- 2H-molybdenum diselenide: G0W0 from HSE06 excess of the least direct gap over the band gap by G0W0 from HSE06 0.47 eV